Calculated properties

When MgIr4Si6 (I-42m) is calculated with r2SCAN, the average Mg Bader charge is 1.65 e, the average Ir Bader charge is -2.04 e and the average Si Bader charge is 1.09 e. When SrNa₂Br₄ (Imma) is calculated with r²SCAN+rVV10, the average Na Bader charge is 0.88 e, the average Sr Bader charge is 1.59 e and the average Br Bader charge is -0.83 e. When C₆H₁₃NO₃ (P1̄) is calculated with r²SCAN+rVV10, the average C Bader charge is 0.54 e, the average H Bader charge is 0.12 e, the average O Bader charge is -1.23 e and the average N Bader charge is -1.17 e. When Ni₂LaAsP (P4/nmm) is calculated with r2SCAN, the average La Bader charge is 1.56 e, the average Ni Bader charge is -0.09 e, the average As Bader charge is -0.46 e and the average P Bader charge is -0.92 e. We ran r²SCAN+U on FeAl2O4 (I41/amd) and found that its average Fe Bader charge is 1.43 e, its average Al Bader charge is 2.58 e and its average O Bader charge is -1.65 e. When Al₃Zn₉Mo₂ (P3̄m1) is calculated with r2SCAN, the average Mo Bader charge is -1.15 e, the average Zn Bader charge is -0.08 e and the average Al Bader charge is 1.02 e. When ScY₃Sb₂ (Immm) is calculated with r²SCAN+rVV10, the average Y Bader charge is 1.28 e, the average Sc Bader charge is 0.66 e and the average Sb Bader charge is -2.24 e. We ran r2SCAN on Co₃Ge (Fm3̄m) and found that its average Co Bader charge is 0.00 e and its average Ge Bader charge is -0.01 e. We ran r²SCAN+rVV10 on SnAlTlTe₃ (Cmcm) and found that its average Tl Bader charge is 0.48 e, its average Al Bader charge is 1.90 e, its average Sn Bader charge is 0.73 e and its average Te Bader charge is -1.04 e. We ran r²SCAN+rVV10 on C₁₄H₁₃N₅O₂S (P1̄) and found that its average C Bader charge is 0.26 e, its average H Bader charge is 0.08 e, its average O Bader charge is -0.49 e, its average N Bader charge is -0.77 e and its average S Bader charge is 0.13 e. When Bi₄B₄O₁₄ (P1̄) is calculated with r2SCAN, the average Bi Bader charge is 2.02 e, the average B Bader charge is 2.41 e and the average O Bader charge is -1.26 e. We ran r²SCAN+rVV10 on ZnTl₂SiTe₄ (I4̄2m) and found that its average Tl Bader charge is 0.49 e, its average Zn Bader charge is 0.59 e, its average Si Bader charge is 0.84 e and its average Te Bader charge is -0.60 e. When PdNiLaSbAs (P4/nmm) is calculated with r2SCAN, the average La Bader charge is 1.59 e, the average Ni Bader charge is -0.16 e, the average Pd Bader charge is -0.57 e, the average Sb Bader charge is -0.26 e and the average As Bader charge is -0.60 e. We ran r2SCAN on InAuCa₄ (C2/c) and found that its average Ca Bader charge is 1.25 e, its average Au Bader charge is -2.22 e and its average In Bader charge is -2.78 e. When PuIn₆O₁₂ (R3̄) is calculated with r²SCAN+U, the average In Bader charge is 1.99 e, the average Pu Bader charge is 2.71 e and the average O Bader charge is -1.22 e. When GaSeCl (Pmn2₁) is calculated with r²SCAN+rVV10, the average Ga Bader charge is 1.23 e, the average Se Bader charge is -0.65 e and the average Cl Bader charge is -0.58 e. When IrAgRb₂Cl₆ (Fm3̄m) is calculated with r²SCAN+rVV10, the average Rb Bader charge is 0.88 e, the average Ag Bader charge is 0.72 e, the average Ir Bader charge is 1.02 e and the average Cl Bader charge is -0.58 e. We ran r²SCAN+U on Ni₅Li₄O₁₀ (P1̄) and found that its average Li Bader charge is 0.91 e, its average Ni Bader charge is 1.45 e and its average O Bader charge is -1.09 e. When Pd₄RhMg₅ (P4/mmm) is calculated with r2SCAN, the average Mg Bader charge is 1.58 e, the average Rh Bader charge is -1.75 e and the average Pd Bader charge is -1.54 e. When SbAs₃ (R3m) is calculated with r²SCAN+rVV10, the average Sb Bader charge is 0.42 e and the average As Bader charge is -0.14 e. We ran r²SCAN+rVV10 on AsPO₄ (P2₁/m) and found that its average As Bader charge is 1.99 e, its average P Bader charge is 3.88 e and its average O Bader charge is -1.47 e. We ran r²SCAN+rVV10 on C₁₀H₁₄BrN₃O₂ (Cc) and found that its average C Bader charge is 0.30 e, its average H Bader charge is 0.31 e, its average O Bader charge is -1.25 e, its average N Bader charge is -1.36 e and its average Br Bader charge is -0.73 e. When alpha-Ti₂Se is calculated with r2SCAN, the average Ti Bader charge is 0.81 e and the average Se Bader charge is -1.62 e. When TiSi2O6 (C2/c) is calculated with r2SCAN, the average Ti Bader charge is 2.40 e, the average Si Bader charge is 3.35 e and the average O Bader charge is -1.52 e.